Simulation summary

| crystal | symmetry | case | functional | remark | result |
|---|---|---|---|---|---|
| trigonal Sn2Sc4CN | P-3m1, #164 | - | DFT (r2SCAN) | - | superconducting temperature at other mu star (0.10) 0.14 K; superconducting temperature at other mu star (0.16) 0.00 K |
| Hg3SnS2F6 | P-3m1 | - | DFT (r2SCAN) | - | energy above hull 0.0 meV/atom; cohesive energy 3.09 eV/atom; density 6.69 g/cm³; formation energy with spin-orbit coupling -1.763 eV/atom |
| Ga(NO2)(NO3)4 | I-4 | (231) surface | r²SCAN+rVV10 | perhaps lowered by a distortion | surface energy 0.31 J/m2 |
| tetragonal Co5Rh4 | I4/mmm, #139 | - | PBEsol+DMFT | - | largest lasting moment of a d shell in the paramagnet 1.035 μB; largest instantaneous moment of a d shell 1.738 μB; mass enhancement of the quasiparticles 2.224 |
| trigonal Mo2PuKO8 | P-3m1, #164 | - | r²SCAN+U | - | nearest neighbours (Mo–O) 1.72 Å; nearest neighbours (Pu–O) 2.33 Å; nearest neighbours (K–O) 2.85 Å |
| InGa2Te2Se | Cm | - | r²SCAN+D3(BJ) | - | computed smallest direct gap 1.462 eV |
| orthorhombic CuBSe2 | Pna2_1, #33 | Se self-interstitial, defect formation energy minimized over growth conditions | r²SCAN with HSE06 band edges | - | formation energy with Fermi level at valence band top (charge 0) 3.44 eV; formation energy with Fermi level at valence band top (charge -1) 5.74 eV; formation energy with Fermi level at valence band top (charge -2) 7.30 eV |
| monoclinic Ag2P2O7 | C2/m, #12 | - | DFT (PBEsol) | - | density of states within about 0.4 eV of the Fermi level 0.307 states/eV per atom |
| RuIr5 | Cmmm | - | DFT (r2SCAN) | - | absorption of a small sphere in water (400 to 700 nm) 6.8 μm²/μm³; absorption of a small sphere in water (700 to 1350 nm) 1.9 μm²/μm³ |
| rhombohedral WY6O12 | R-3, #148 | hole-type charge carriers | r²SCAN + SOC | - | Seebeck coefficient at 300 K (doping 1e+18 per cm³) 768 μV/K; Seebeck coefficient at 300 K (doping 1e+19 per cm³) 570 μV/K; Seebeck coefficient at 300 K (doping 1e+20 per cm³) 372 μV/K; Seebeck coefficient at 300 K (doping 1e+21 per cm³) 178 μV/K |
| triclinic AuAgBr2F3 | P-1, #2 | - | r²SCAN shifted to the HSE06 gap | - | refractive index at 589 nm (along a) 1.19; refractive index at 589 nm (at 38° from c) 2.36; refractive index at 589 nm (at 35° from b) 3.42 |
| monoclinic NbYCa2O6 | P2_1/c, #14 | electrons as charge carriers | r²SCAN + SOC | - | Seebeck coefficient at 300 K (doping 1e+18 per cm³) -539 μV/K; Seebeck coefficient at 300 K (doping 1e+19 per cm³) -345 μV/K; Seebeck coefficient at 300 K (doping 1e+20 per cm³) -190 μV/K; Seebeck coefficient at 300 K (doping 1e+21 per cm³) -108 μV/K |